First-principles data

compound; space group; method; remark; result
rhombohedral CaSc2ZrO6; R3, #146; MACE-MPA-0+D3(BJ) (machine-learned potential); -; "unit cell volume (hexagonal axes) 378.8 Å³; number of atoms in the cell 30"
Cs2SnI6; Fm-3m; r2SCAN+rVV10; -; unit cell volume (Z = 4) 1566 Å³
orthorhombic Fe5CoNi6; Cmmm, #65; EAM (force field); -; "unit cell volume 270.1 Å³; number of atoms in the cell 24"
trigonal CdHgZn2S4; P3m1, #156; PET-OMAD-S+D3(BJ) (machine-learned potential); -; "unit cell volume 170.8 Å³; number of atoms in the cell 8; volume per atom 21.35 Å³"
orthorhombic Y3AsO7; Cmcm, #63; DFT (r2SCAN); -; "unit cell volume 544.7 Å³; number of formula units Z 4"
cubic Li8SeS3; Pm-3m, #221; AM05; -; "unit cell volume (12 atoms) 195.4 Å³; volume per atom 16.28 Å³"
Zr5Mo2; I4/mmm; DFT (r2SCAN); -; unit cell volume (14 atoms) 292.0 Å³
cubic HfIrCuIn; F-43m, #216; rMS-RPBEl; -; "unit cell volume 265.6 Å³; number of atoms in the cell 16"
orthorhombic MoGaB4; Immm, #71; DFT-PBEsol; -; "unit cell volume (Z = 2) 106.6 Å³; volume per atom 8.880 Å³"
trigonal Ge3Ta5C5Sn3; P3m1, #156; rev-vdW-DF2; -; "unit cell volume 284.3 Å³; number of formula units Z 1; volume per atom 17.77 Å³"
cubic IrPtAl2; Fm-3m, #225; r2SCAN+rVV10; -; unit cell volume (Z = 4) 221.7 Å³
tetragonal LiCaSb; P4/nmm, #129; DFT (r2SCAN); -; "unit cell volume 151.0 Å³; number of formula units Z 2"
Cs3RbCr2O8; P-3m1; DFT (r2SCAN); -; "unit cell volume 294.7 Å³; number of atoms in the cell 14"
Hf4CN2; I-4m2; DFT-PBE; -; "unit cell volume 191.0 Å³; number of atoms in the cell 14"
orthorhombic Lu6Co2Sn; Immm, #71; DFT-PBE; -; "unit cell volume 841.3 Å³; number of formula units Z 4; volume per atom 23.37 Å³"
tetragonal LiGe; I4_1/a, #88; DFT-PBE; -; "unit cell volume 563.4 Å³; number of formula units Z 16"
monoclinic MgCdSeTe; Cc, #9; DFT (r2SCAN); -; "unit cell volume 493.0 Å³; number of formula units Z 4; volume per atom 30.82 Å³"
trigonal FrAg3S2; P-3m1, #164; PET-MAD-S 1.6 (machine-learned potential); doubtful: it relaxed to a cell whose proportions differ from the given one's by over 8%; unit cell volume (Z = 1) 192.4 Å³
TaNbO5; Cm; hybrid DFT (HSE06); -; "unit cell volume 249.7 Å³; number of formula units Z 2"
Ga5AlP6; Cm; PET-OMat-S (machine-learned potential); -; "unit cell volume 501.6 Å³; number of atoms in the cell 24"
Ac2Rh3PdGe4; P-4m2; DFT (r2SCAN); -; unit cell volume (10 atoms) 199.9 Å³
SrOBr; C2/m; r2SCAN+D3(BJ); -; "unit cell volume 292.8 Å³; number of atoms in the cell 12"
monoclinic CuMn3O4; C2/m, #12; r2SCAN+U; -; "unit cell volume 200.5 Å³; number of atoms in the cell 16"
monoclinic Li10Ca3O5(BO3)2; C2/m, #12; DFT (r2SCAN); -; "unit cell volume 514.3 Å³; number of atoms in the cell 52"